Simulation summary

## BaPd5Sn3 intermetallic (space group Cmcm)
DFT (r2SCAN) results
states at the Fermi level per eV per atom of its element (Ba 5d): 0.43
states at the Fermi level per eV per atom of its element (Pd 4d): 0.22
states at the Fermi level per eV per atom of its element (Sn 5s): 0.060
states at the Fermi level per eV per atom of its element (Sn 5p): 0.51

## barium gold phosphide BaAuP (space group P63/mmc), P-site Sn, Sn doping level: 12.5%
TM results
density of states within about 0.4 eV of the Fermi level: 0.223 states/eV per atom

## Mn3Co intermetallic (space group P4/mmm)
DFT (r2SCAN) results
net moment: 1.3 μB/atom

## CaAg9Sn2 (space group R-3m)
DFT (r2SCAN) results
interband ε2 (3 eV): 7.9
interband ε2 (5 eV): 3.6